DFT results

- NbNiAs2 (Pnma): DFT (r2SCAN) E_above_hull 0.0 meV atom⁻¹, cohesive energy per atom 4.75 eV per atom, density of states at the Fermi level 0.38 per eV per atom, unrenormalised electronic heat capacity coefficient 3.56 mJ/(mol K²), ρ 8.11 g/cm3
- La5RuGe2 (Pbam): DFT (r2SCAN) E_above_hull 11 meV atom⁻¹, cohesive energy per atom 4.93 eV per atom, density of states at the Fermi level 0.83 per eV per atom, unrenormalised electronic heat capacity coefficient 15.68 mJ/(mol K²), ρ 6.76 g/cm3
- HfTiSi2As2 (P4mm): DFT (r2SCAN) E_above_hull 45 meV atom⁻¹, cohesive energy per atom 5.05 eV per atom, density of states at the Fermi level 0.31 per eV per atom, unrenormalised electronic heat capacity coefficient 4.44 mJ/(mol K²), ρ 7.17 g/cm3, SOC-corrected formation energy -0.692 eV per atom
- ZrIr4Zn2Ge (P4/mmm): DFT (r2SCAN) E_above_hull 39 meV atom⁻¹, cohesive energy per atom 5.66 eV per atom, density of states at the Fermi level 0.24 per eV per atom, unrenormalised electronic heat capacity coefficient 4.48 mJ/(mol K²), ρ 15.06 g/cm3, SOC-corrected formation energy -0.505 eV per atom
- TaAl (Cmmm): DFT (r2SCAN) E_above_hull 51 meV atom⁻¹, cohesive energy per atom 6.05 eV per atom, density of states at the Fermi level 0.33 per eV per atom, unrenormalised electronic heat capacity coefficient 1.54 mJ/(mol K²), ρ 10.43 g/cm3, SOC-corrected formation energy -0.280 eV per atom [measured: TaAl (phase not stated): formation enthalpy = -19.2 kcal/mol (298 K)]
- Y5Mg4Zr (P4/mmm): DFT (r2SCAN) E_above_hull 40 meV atom⁻¹, cohesive energy per atom 3.36 eV per atom, density of states at the Fermi level 0.79 per eV per atom, unrenormalised electronic heat capacity coefficient 18.6 mJ/(mol K²), ρ 3.77 g/cm3
- Nb14WIr (Cmmm): DFT (r2SCAN) E_above_hull 13 meV atom⁻¹, cohesive energy per atom 6.69 eV per atom, density of states at the Fermi level 0.96 per eV per atom, unrenormalised electronic heat capacity coefficient 36.2 mJ/(mol K²), ρ 9.93 g/cm3, SOC-corrected formation energy -0.119 eV per atom
- ScRhGe (Pnma): DFT (r2SCAN) E_above_hull 0.0 meV atom⁻¹, cohesive energy per atom 5.50 eV per atom, density of states at the Fermi level 0.34 per eV per atom, unrenormalised electronic heat capacity coefficient 2.40 mJ/(mol K²), ρ 7.34 g/cm3